Simulation summary

| crystal | symmetry | functional | remark | result |
|---|---|---|---|---|
| BiSb3S4O4 | Amm2 | SOGGA | - | unit cell volume 412.0 Å³; number of atoms in the cell 24 |
| cobalt cadmium oxide CoCdO3 | Pnma, orthorhombic | SevenNet-l3i5 (machine-learned potential) | - | cell volume V (20 atoms) 221.1 Å³; volume per atom 11.05 Å³ |
| cobalt zinc germanide Co2ZnGe2 | P-3m1, trigonal | HISS | - | unit cell volume (Z = 1) 64.22 Å³; volume per atom 12.84 Å³ |
| MoSSe | P-3m1, trigonal | rVV10 | - | unit cell volume 119.7 Å³; number of formula units Z 2 |
| BaBi6O4(AsO4)4 | P-1, triclinic | r²SCAN | - | volume of the unit cell (Z = 1) 465.3 Å³; volume per atom 15.01 Å³ |
| Cu-Zn compound Cu4Zn5 | I4/mmm, tetragonal | SevenNet-l3i5 (machine-learned potential) | doubtful: it relaxed to a cell whose proportions differ from the given one's by over 8% | cell volume 237.0 Å³; number of atoms in the cell 18 |
| La2ZnPtO6 | R-3 | HSE | - | unit cell volume (hexagonal axes) 374.0 Å³; number of formula units Z 3 |
| K2ReH9 (potassium nonahydridorhenate) | P-62m, hexagonal | r²SCAN | - | unit cell volume (Z = 3) 430.9 Å³ |